Calculations on Ta₂V₃Si (space group P6₃/mmc) with PET-MAD-S 1.6 (machine-learned potential) yield a unit cell volume (Z = 2) of 176.1 Å³ and a volume per atom of 14.68 Å³. With r2SCAN, we obtain for YAu₈Zn₂ (space group C2/m) a unit cell volume of 389.6 Å³, a number of atoms in the cell of 22 and a volume per atom of 17.71 Å³. With r2SCAN, we obtain for NaNbO₂ (space group P6₃/mmc) a unit cell volume (Z = 2) of 87.01 Å³. Calculations on LiAlPF (space group P6₃mc) with PBEsol yield a unit cell volume of 106.4 Å³ and a number of formula units Z of 2. With r2SCAN, we obtain for cobalt orthoborate kotoite a unit cell volume of 207.0 Å³ and a number of formula units Z of 2. Calculations on Ca2Rh5AgB2 (space group P4/mbm) with r2SCAN yield a unit cell volume of 288.6 Å³ and a number of formula units Z of 2. Calculations on Ba2PdIn4Ga3 (space group P-4m2) with r2SCAN yield a unit cell volume (Z = 1) of 258.5 Å³. With SevenNet-0 (machine-learned potential), we obtain for KAuGe₂ (space group P4/mmm) a unit cell volume (Z = 1) of 162.0 Å³. Calculations on Li₇Sn (space group P-1) with HSE06 yield a unit cell volume of 150.0 Å³ and a number of formula units Z of 1. With r2SCAN+rVV10, we obtain for Ag₃IBr₂ (space group Pmmm) a unit cell volume of 300.7 Å³ and a number of formula units Z of 2. With WC, we obtain for NiCu (space group P-6m2) a unit cell volume of 21.53 Å³ and a number of formula units Z of 1. With r2SCAN, we obtain for Sc₂InO (space group Cmcm) a unit cell volume (Z = 4) of 279.8 Å³. Calculations on CuIn₃Sb₂Te₂ (space group P-4m2) with r2SCANh yield a unit cell volume of 260.4 Å³ and a number of atoms in the cell of 8. With r2SCAN, we obtain for Li₂Sr₂Ta₃O₁₀ (space group I4/mmm) a unit cell volume of 414.8 Å³ and a number of atoms in the cell of 34. With rMS-RPBEl, we obtain for Bi2MoO6 (space group I-42m) a unit cell volume (Z = 2) of 290.5 Å³. Calculations on Ru₂Sn₃Pb (space group Fmm2) with BLYP yield a unit cell volume of 542.0 Å³ and a number of formula units Z of 4. With RPBE, we obtain for MoSi2-type Hf₂Cu (space group I4/mmm) a unit cell volume of 116.0 Å³, a number of atoms in the cell of 6 and a volume per atom of 19.34 Å³. With r2SCAN, we obtain for CaMg3H4N4 (space group P2) a unit cell volume of 126.0 Å³ and a number of formula units Z of 1. With optB86b-vdW, we obtain for HfSnCl₂F₄ (space group Cm) a unit cell volume of 310.7 Å³ and a number of formula units Z of 2. With PET-OMat-S (machine-learned potential), we obtain for ScTiAu₂ (space group P4/mmm) a unit cell volume of 74.37 Å³, a number of atoms in the cell of 4 and a volume per atom of 18.59 Å³. With r2SCAN, we obtain for PbZnF6 (space group R-3) a unit cell volume (hexagonal axes) of 331.4 Å³, a number of formula units Z of 3 and a volume per atom of 13.81 Å³. Calculations on rock-salt ScS (space group Fm-3m) with SOGGA yield a unit cell volume of 135.3 Å³ and a number of formula units Z of 4. With PBE0, we obtain for MgCdGe2As4 (space group I-4) a unit cell volume (16 atoms) of 399.0 Å³. Calculations on calcium thioaluminate (CaAl₂S₄) (space group I4/m) with PET-MAD-S 1.6 (machine-learned potential) yield a unit cell volume (Z = 2) of 331.9 Å³. With rigid-ion Morse (force field), we obtain for Sn2SiGeO8 (space group Cmmm) a unit cell volume of 248.5 Å³ and a number of formula units Z of 2. With r2SCAN+rVV10, we obtain for C₁₅H₁₇NO (space group P2₁) a unit cell volume of 595.0 Å³ and a number of atoms in the cell of 68. With PET-MAD-S 1.6 (machine-learned potential), we obtain for Sc₅Sn₄ (space group C2/m) a unit cell volume of 409.9 Å³, a number of formula units Z of 2 and a volume per atom of 22.77 Å³. Calculations on Mg₂BiN (space group Cmcm) with r2SCAN yield a unit cell volume (Z = 4) of 302.9 Å³. With SG4, we obtain for W₂AlGaSe₈ (space group Cm) a unit cell volume of 495.8 Å³, a number of formula units Z of 2 and a volume per atom of 20.66 Å³. Calculations on fcc silver with r2SCAN+D4 yield a unit cell volume of 68.12 Å³ and a number of atoms in the cell of 4. With r2SCAN, we obtain for WIr₂Ni (space group P4/mmm) a unit cell volume of 54.83 Å³, a number of atoms in the cell of 4 and a volume per atom of 13.71 Å³. Calculations on Zn₂SSe (space group P3m1) with PBE+D3 yield a unit cell volume (12 atoms) of 254.4 Å³ and a volume per atom of 21.20 Å³.